First-principles data

formula, symmetry, functional, remark, result
CsAu4Sb12, Im-3, DFT-r2SCAN, -, magnetic moment per formula unit 0.00 μB
SnTe7S8O32, P1, DFT-HSE06, -, magnetic moment 0.00 μB/formula unit
K2MnAs2O7, P-421m, PBE+U, -, total magnetic moment 0.00 μB per formula unit
Y5Fe2Bi, I4/mcm, DFT-r2SCAN, -, net magnetic moment 0.00 μB per formula unit
Cs3TaTe2S2, Pnma, r2SCAN+rVV10, -, net magnetic moment 0.00 μB per formula unit
SrNi2P2, I4/mmm, DFT-r2SCAN, -, magnetic moment 0.00 μB per formula unit
Co2PtNi, I4/mmm, r2SCAN+rVV10, another spin order may be lower, magnetic moment 5.0 μB per formula unit
Ta9Pt2C8, R-3m, DFT-r2SCAN, -, net magnetic moment per formula unit 0.00 μB